Simulation summary

| formula | space group | theory | result |
|---|---|---|---|
| tetragonal Ta-V-Rh compound TaVRh | No. 99 | r²SCAN | interband ε2 (3 eV) 23; interband ε2 (5 eV) 13 |
| orthorhombic Ti-Co-Cu compound TiCoCu | No. 63 | r²SCAN | interband ε2 (3 eV) 17; interband ε2 (5 eV) 7.5 |
| WTeS | F-43m | r²SCAN | interband ε2 (0.5 eV) 32; interband ε2 (0.75 eV) 20; interband ε2 (1 eV) 4.6; interband ε2 (1.25 eV) 11; interband ε2 (1.5 eV) 11; interband ε2 (2 eV) 5.3 |
| rhombohedral Mn-Ir-Ga compound MnIr2Ga4 | No. 166 | r²SCAN | interband ε2 (3 eV) 11; interband ε2 (5 eV) 8.3 |